Simulation summary

Within r2SCAN+U, Na2Np2O7 [C2/m] is found to have a magnetic moment per formula unit of 0.00 μB.
Within r2SCAN+rVV10, Hg2PoSe [I-42d] is found to have a magnetic moment per formula unit of 0.00 μB.
CsCl-type FeAl was studied in DFT (LDA) (remark: other calculations of this phase find no net moment), where its magnetic moment per formula unit equals 0.64 μB.
Within r2SCAN+U, Ba5Ca4Y4Mn4O21 [I4/m] is found to have a magnetic moment per formula unit of 0.00 μB.
Ti5Mo3Fe11 [P-6m2] was studied in DFT (r2SCAN), where its magnetic moment per formula unit equals 0.00 μB.
Within DFT (r2SCAN), ZrIrH [Cmcm] is found to have a magnetic moment per formula unit of 0.00 μB.
Within DFT-PBEsol, CoIr [P4/mmm] is found to have a magnetic moment per formula unit of 0.93 μB.
NaAlMo2O8 [C2/c] was studied in r2SCAN+rVV10, where its magnetic moment per formula unit equals 0.00 μB.